Computed values

Formula & Space group & Theory & Remark & Result \\
\hline
orthorhombic Cu$_{2}$Fe$_{13}$Si$_{4}$ & Cmcm & r2SCAN & - & net moment 1.61 μB/atom \\
Hf2GeN & P63/mmc & PBEsol & - & lowest optical phonon at the zone centre (negative if imaginary) 63.49 cm⁻¹ \\
monoclinic NiSb$_{2}$F$_{8}$·6H$_{2}$O & P2$_{1}$/c & r²SCAN+U+rVV10 & - & mean Bader charge (Ni) 1.41 e; mean Bader charge (Sb) 2.24 e; mean Bader charge (O) -1.24 e; mean Bader charge (H) 0.65 e; mean Bader charge (F) -0.77 e \\
Tl3BSe3 & P21/m & r²SCAN+SOC & The undoped crystal's own electrons and holes change the coefficient by 10 μV/K or more up to 10¹⁸ per cm³ at 900 K, and the second set's often at heavier doping and lower temperature too. Those values hang on the gap, and on giving electrons and holes the same relaxation time. r2SCAN usually makes a gap too narrow. HSE06 gives these bands a gap of 1.10 eV & undoped conductivity over relaxation time (best conducting, 600 K) 0.0010 ×10¹⁸ per Ω m s; undoped conductivity over relaxation time (best conducting, 900 K) 0.038 ×10¹⁸ per Ω m s; undoped conductivity over relaxation time (second, 600 K) 0.0010 ×10¹⁸ per Ω m s; undoped conductivity over relaxation time (second, 900 K) 0.037 ×10¹⁸ per Ω m s; undoped conductivity over relaxation time (third, 600 K) 0.00049 ×10¹⁸ per Ω m s; undoped conductivity over relaxation time (third, 900 K) 0.019 ×10¹⁸ per Ω m s \\